DFT results

[GGA-PBE] TaVRu2 (Fm-3m): cell volume (Z = 4) = 238.9 Å³
[PET-MAD-S 1.6 (machine-learned potential)] alpha-ZrSi: unit-cell volume (8 atoms) = 141.6 Å³
[GGA-PBEsol] orthorhombic Cd3SbAs (Cmme, orthorhombic): unit-cell volume = 548.6 Å³, number of formula units Z = 4
[r²SCAN] tetragonal LiAg6Al (P4/mmm, tetragonal): conventional cell volume = 132.6 Å³, number of formula units Z = 1
[GGA-PBEsol] triclinic Cd2Ga2Sn3 (P-1, triclinic): unit cell volume = 166.1 Å³, number of atoms in the cell = 7
[r2SCAN+rVV10] tetragonal Na2CuAl7 (P4mm, tetragonal): conventional cell volume = 193.6 Å³, number of formula units Z = 1, volume per atom = 19.36 Å³
[DFT-LDA] cubic PbGe (F-43m, cubic): volume of the unit cell = 249.5 Å³, number of formula units Z = 4
[PET-OMat-S (machine-learned potential)] B2 AlRu (Pm-3m, cubic): unit-cell volume = 27.14 Å³, number of formula units Z = 1
[SOGGA] CaRhNiGe2 (I-4m2): conventional cell volume = 166.3 Å³, number of atoms in the cell = 10, volume per atom = 16.63 Å³
[GAM] InGa (Cmcm) (remark: doubtful: it relaxed to a cell whose proportions differ from the given one's by over 8%): cell volume (8 atoms) = 186.1 Å³
[MACE-MPA-0 (machine-learned potential)] orthorhombic RbSr2BiO5 (Immm, orthorhombic): volume of the unit cell (Z = 2) = 322.9 Å³, volume per atom = 17.94 Å³
[GGA-PBEsol] orthorhombic MgIn3Ga2O8 (Imm2, orthorhombic): unit cell volume = 345.1 Å³, number of formula units Z = 2
[PBE+D3] tetragonal ordered Rb0.5Na0.5PbCl3 (P4/mmm, tetragonal): unit cell volume = 371.1 Å³, number of atoms in the cell = 10
[r²SCAN] tetragonal ordered K0.5Na0.5Co2As2 (P4/mmm, tetragonal): cell volume = 179.8 Å³, number of atoms in the cell = 10, volume per atom = 17.98 Å³
[SevenNet-l3i5 (machine-learned potential)] rhombohedral Zn2HfZrO6 (R3, rhombohedral): unit-cell volume (hexagonal axes) = 361.3 Å³, number of formula units Z = 3, volume per atom = 12.04 Å³
[r²SCAN] MgGa2SiN4 (I-42m): unit cell volume = 175.2 Å³, number of formula units Z = 2
[MACE-MPA-0 (machine-learned potential)] CsHgBiBr3Cl3 (P1): cell volume = 381.7 Å³, number of formula units Z = 1
[PET-OMAD-S (machine-learned potential)] monoclinic ZnInGaGeN4 (Pm, monoclinic): volume of the conventional unit cell (8 atoms) = 99.11 Å³
[SOGGA] cubic Hf3TaC (Pm-3m, cubic): unit cell volume = 88.00 Å³, number of atoms in the cell = 5
[r²SCAN] tetragonal AcGe2 (I41/amd, tetragonal): volume of the unit cell (12 atoms) = 314.8 Å³
[r2SCAN+rVV10] monoclinic Fr2NpS3 (C2/c, monoclinic): volume of the conventional unit cell (24 atoms) = 896.2 Å³
[HSE] tetragonal Sr4SbTe2Cl (I4/mmm, tetragonal): cell volume = 582.4 Å³, number of atoms in the cell = 16
[r2SCAN+rVV10] Cs2AgRhF6 (Fm-3m): unit cell volume (40 atoms) = 675.6 Å³
[MACE-MPA-0 (machine-learned potential)] tetragonal NiAg8 (I4/mmm, tetragonal): unit cell volume (Z = 2) = 310.2 Å³